TiSeS2 [P21/m], carriers: electrons by HSE06 with spin-orbit coupling where it matters, at 300 K => electron density-of-states effective mass (HSE06) 1.32 mₑ